Crystal  Space group  Functional  Remark  Total magnetic moment [μB per formula unit]
triclinic CaAl2TaS6  P-1, no. 2  r2SCAN+rVV10  -  0.00
tetragonal KCdAs  P4/nmm, no. 129  DFT (r2SCAN)  -  0.00
CaCu5-type LaNi5  -  vdW-DF-C09  doubtful: the smearing may have much effect on the result  0.69
trigonal InMgTiCl6  P312, no. 149  hybrid DFT (HSE06)  another spin order may be lower  1.00
GdIr3Pt2  Cmmm  HISS  another spin order may be lower  6.66
Ac6WO12  R-3  DFT (r2SCAN)  -  0.00
monoclinic Pb2PtPuO6  C2/m, no. 12  DFT (r2SCAN)  -  0.00
monoclinic NaAgMnTe3  P21/m, no. 11  r2SCAN+rVV10  -  3.25
triclinic Na2Ni3RuO8  P-1, no. 2  r2SCAN+U  -  0.00
orthorhombic CuGaO3  Pna21, no. 33  DFT (r2SCAN)  -  0.00
orthorhombic Cs2HfO3  Cmcm, no. 63  DFT-PBE  -  0.00
monoclinic RbK2NaMg6Sn2O12  C2/m, no. 12  DFT (r2SCAN)  -  0.00